Calculated properties

[r2SCAN with HSE06 band edges] 3R-LaCuO2, Mg_Cu defect, in the growth that favours it most: defect formation energy at mid-gap = 2.76 eV
[r2SCAN+rVV10 with HSE06 band edges] Ba2SeS (R-3m), F on Se's site, in the growth that favours it most (remark: further charges may be stable): defect formation energy at mid-gap = -0.60 eV
[r2SCAN with HSE06 band edges] Tb3ONSe2 (C2/m, no. 12), Zr_Tb defect, site 4i at 0.39 0 0.06, in the growth that favours it most (remark: further charges may be stable): defect formation energy at mid-gap = 0.14 eV
[r2SCAN+rVV10 with HSE06 band edges] palladium iodate (Pd(IO3)2) (Pbca, no. 61), V_Pd defect, in equilibrium with the phases into which the crystal would decompose: defect formation energy at mid-gap = 1.29 eV
[r2SCAN with HSE06 band edges] wurtzite aluminum nitride (P6_3mc, no. 186), Zn_Al defect, in the growth that favours it most (remark: further charges may be stable): defect formation energy at mid-gap = 1.13 eV
[r2SCAN+rVV10 with HSE06 band edges] Cs2Sn(NH2)6 (P-3), N vacancy, in equilibrium with the phases into which the crystal would decompose: defect formation energy at mid-gap = 0.95 eV
[r2SCAN+rVV10 with HSE06 band edges] Mg2HgSe3 (Cc, no. 9), Li_Hg defect, in the growth that favours it most (remark: further charges may be stable): defect formation energy at mid-gap = 0.36 eV
[r2SCAN+rVV10 with HSE06 band edges] AgMg2GaTe4 (I-42m, no. 121), Zn_Ga defect, in the growth that favours it most: defect formation energy at mid-gap = 0.16 eV
[r2SCAN with HSE06 band edges] Mg2SiSe4 (Pnma), Li on Mg's site, site 4c at 0.23 0.25 0.49, in the growth that favours it most (remark: further charges may be stable): defect formation energy at mid-gap = -0.25 eV
[r2SCAN with HSE06 band edges] β-RbSmMo2O8, Zr_Sm defect, in the growth that favours it most (remark: further charges may be stable): defect formation energy at mid-gap = -0.38 eV
[r2SCAN+rVV10 with HSE06 band edges] CuMgInTe3 (Cm, no. 8), V_Mg defect, in the growth that favours it most (remark: further charges may be stable): defect formation energy at mid-gap = 0.59 eV
[r2SCAN with HSE06 band edges] YAl7N8 (Cm, no. 8), Y_Al defect, site 2a at 0.1 0 0.67, in the growth that favours it most: defect formation energy at mid-gap = 1.09 eV
[r2SCAN with HSE06 band edges] CdPdF6 (R-3, no. 148), F_i defect, in the growth that favours it most: defect formation energy at mid-gap = 1.94 eV
[r2SCAN with HSE06 band edges] magnesium orthosilicate (Mg2SiO4) (P-3m1, no. 164), V_Mg defect, site 3f at 0.5 0 0.5, in the growth that favours it most: defect formation energy at mid-gap = 1.50 eV
[r2SCAN with HSE06 band edges] BaSrAg2Te2F2 (P4mm), Ni on Ag's site, in the growth that favours it most: defect formation energy at mid-gap = 0.92 eV
[r2SCAN+rVV10 with HSE06 band edges] molybdenum sulfide selenide (MoSeS) (P-6m2, no. 187), H_i defect, in the growth that favours it most: defect formation energy at mid-gap = 1.24 eV
[r2SCAN with HSE06 band edges] SrAgP (P63/mmc), interstitial H, in the growth that favours it most (remark: further charges may be stable): defect formation energy at mid-gap = 0.99 eV
[r2SCAN+rVV10 with HSE06 band edges] AsS2 (P2_1, no. 4), Se_S defect, site 2a at 0.4 0.82 0.25, in the growth that favours it most: defect formation energy at mid-gap = 0.04 eV
[r2SCAN+rVV10 with HSE06 band edges] SnGeS3 (P2_1/c, no. 14), V_Ge defect, in the growth that favours it most (remark: further charges may be stable): defect formation energy at mid-gap = 0.97 eV
[r2SCAN with HSE06 band edges] calcium diselenite (CaSe2O5) (Pbca, no. 61), Y_Ca defect, in the growth that favours it most: defect formation energy at mid-gap = 0.60 eV
[r2SCAN with HSE06 band edges] Mg6ZrO8 (Fm-3m, no. 225), Li_Mg defect, in the growth that favours it most (remark: further charges may be stable; The perfect crystal gains by a distortion that a defect or a carrier set off in another calculation, so it is probably unstable at 0 K, and these numbers are for the undistorted form): defect formation energy at mid-gap = -0.66 eV
[r2SCAN+rVV10 with HSE06 band edges] bismuth telluroiodide (BiTeI) (P2_1/m, no. 11), Pb_Bi defect, in equilibrium with the phases into which the crystal would decompose (remark: further charges may be stable): defect formation energy at mid-gap = 0.53 eV
[r2SCAN+rVV10 with HSE06 band edges] zinc-blende cadmium selenide (F-43m, no. 216), O_Se defect, in the growth that favours it most: defect formation energy at mid-gap = 0.84 eV
[r2SCAN with HSE06 band edges] Bi25GaO39 (P1, no. 1), F_O defect, site 1a at 0.97 0.59 0.1, in the growth that favours it most: defect formation energy at mid-gap = -0.22 eV